Calculated properties

NbAu2 (P6/mmm)
functional: optB88-vdW
mean density of states in a window of roughly ±0.4 eV centred on E<sub>F</sub>: 0.388 states/eV per atom

MgMnPt2 (Pmmm), at 4.5 GPa
functional: DFT-LDA
atomic volume: 14.0 Å^3/atom

SrRh<sub>4</sub>B<sub>4</sub> (P4<sub>2</sub>/n, #86)
functional: r²SCAN
reflectance at 450 nm: 48 %
reflectance at 550 nm: 49 %
reflectance at 633 nm: 49 %
reflectance at 650 nm: 49 %

SnP2S6 (R3), at 600 K
functional: r²SCAN+rVV10
median group velocity of heat-carrying phonons along the direction of highest thermal conductivity: 2.3 km s⁻¹
median lifetime of heat-carrying phonons along the direction of highest thermal conductivity: 11 ps

C<sub>5</sub>H<sub>12</sub>MnN<sub>2</sub>O<sub>9</sub> (P-1, #2)
functional: r²SCAN+U+rVV10
ratio of bulk to shear moduli (K/G): 2.55
longitudinal acoustic velocity: 4.49 km s⁻¹
transverse wave speed c<sub>T</sub>: 2.28 km s⁻¹
average sound velocity: 2.55 km s⁻¹
T<sub>Debye</sub>: 363 K
minimum lattice thermal conductivity κ<sub>min</sub>: 1.1 W/mK

Tl<sub>3</sub>CuMn<sub>2</sub>Cl<sub>9</sub> (C2/m, #12)
functional: HSE
theoretical minimum vertical gap between the valence and conduction bands: 1.53 eV
theoretical band gap including spin-orbit coupling: 1.53 eV

Sn<sub>2</sub>SF<sub>2</sub> (C2/m, #12)
functional: r²SCAN+rVV10
elastic tensor component C<sub>44</sub>: 12.2 GPa
elastic tensor component C<sub>55</sub>: 21.9 GPa
elastic tensor component C<sub>66</sub>: 12.9 GPa
elastic tensor component C<sub>15</sub>: -8.9 GPa
elastic tensor component C<sub>25</sub>: -2.2 GPa
elastic tensor component C<sub>35</sub>: -3.7 GPa

K<sub>3</sub>InSi<sub>2</sub>O<sub>7</sub> (P6<sub>3</sub>/mmc, #194)
functional: r²SCAN
electric field gradient V<sub>zz</sub> at In: -0.53 ×10²¹ V/m²
asymmetry parameter of the electric field gradient at In: 0.00
magnitude of the In quadrupole coupling constant: 9.88 MHz
highest In NQR frequency: 1.65 MHz
electric field gradient V<sub>zz</sub> at Si: 2.33 ×10²¹ V/m²
asymmetry parameter of the electric field gradient at Si: 0.00

CuF<sub>2</sub> (Cmmm, #65)
functional: r²SCAN+U
net spin moment: 0.00 μB per atom

Ba<sub>3</sub>YGa<sub>2</sub>O<sub>8</sub> (C2/m, #12)
functional: r²SCAN
hole effective mass along the b axis: 2.1 mₑ
hole effective mass at 6° from the a axis: 2.8 mₑ
hole effective mass at 6° from the normal to the ab plane: 15 mₑ

ordered ScZn<sub>0.75</sub>Mg<sub>0.25</sub> (R-3m, #166), in the Sc<sub>4</sub>Zn<sub>3</sub>Al lattice
functional: BLYP
mean density of states in a window of roughly ±0.2 eV centred on E<sub>F</sub>: 1.036 states/eV per atom

Ba<sub>5</sub>SrSe<sub>2</sub>Te<sub>4</sub> (C2/m, #12)
functional: HSE
theoretical E<sub>gap</sub>: 2.43 eV

Cd<sub>2</sub>ZnSe<sub>2</sub>Te (I-4m2, #119)
functional: HSE
unit-cell edge length a: 4.329 Å
cell parameter along the c axis: 18.48 Å
crystallographic density D<sub>x</sub>: 5.522 g/cm^3
average nearest-neighbour interatomic distance: 2.615 Å
avg. distance from Se to its 4 NNs: 2.593 Å

Ta<sub>2</sub>MoRh (Fm-3m, #225)
functional: r²SCAN
density of states at the Fermi level with spin-orbit coupling: 0.83 per eV per atom

GeSi3 (P-4m2)
functional: GFN1-xTB (tight binding)
G<sub>H</sub>: 43.07 GPa
Hill Young's modulus E<sub>H</sub>: 109.8 GPa
elastic constant C<sub>11</sub>: 144.8 GPa
elastic constant C<sub>12</sub>: 38.25 GPa
elastic constant C<sub>13</sub>: 59.98 GPa
elastic constant C<sub>33</sub>: 123.4 GPa

monolayer GeSe on PdTe2
functional: r²SCAN+rVV10 with HSE06 band edges
remark: this method failed a lab check: a barrier's change between two contacts, against spectra
Schottky barrier height for electrons: 1.28 eV
Schottky barrier height for holes: 0.591 eV